Simulation summary

We ran r²SCAN on potassium tetrafluoroaurate (space group I4/mcm, tetragonal) and found that its unit-cell volume is 408.5 Å³ and its number of atoms in the cell is 24.
When YScPdCu (space group F-43m, cubic) is calculated with optB88-vdW, the unit-cell volume is 310.3 Å³ and the number of formula units Z is 4.
We ran r²SCAN on TiGeSi (space group Cmcm, orthorhombic) and found that its unit-cell volume is 181.9 Å³ and its number of atoms in the cell is 12.
We ran r²SCAN on CaNb2O(P4O13)(P2O7) (space group C2/m, monoclinic) and found that its unit-cell volume is 1674 Å³ and its number of atoms in the cell is 120.
When CrCoO3 (space group R3c) is calculated with PET-OMat-S (machine-learned potential) (remark: not the ground state), the unit-cell volume (hexagonal axes) is 282.9 Å³ and the number of formula units Z is 6.
When TaNbO5 (space group Cm, monoclinic) is calculated with GGA-PBE, the unit-cell volume (Z = 2) is 256.6 Å³ and the volume per atom is 18.33 Å³.
When Sb3AlAs4 (space group Pmm2) is calculated with GGA-PBE, the unit-cell volume (Z = 1) is 201.6 Å³.
We ran r²SCAN on Y2AlSi2 (space group P4/mbm, tetragonal) and found that its unit-cell volume is 202.5 Å³ and its number of atoms in the cell is 10.
When Al31RuO48 (space group R3, rhombohedral) is calculated with r²SCAN, the unit-cell volume (hexagonal axes) is 2059 Å³ and the number of atoms in the cell is 240.
We ran PET-OMat-S (machine-learned potential) on Co2Si (space group P63/mmc) and found that its unit-cell volume is 64.19 Å³ and its number of atoms in the cell is 6.
When Cu3In (space group I4/mmm) is calculated with PET-OMAD-S (machine-learned potential), the unit-cell volume (8 atoms) is 109.0 Å³ and the volume per atom is 13.63 Å³.
We ran r²SCAN on Cs15Fe2O3 (space group P321) and found that its unit-cell volume is 1905 Å³ and its number of formula units Z is 1.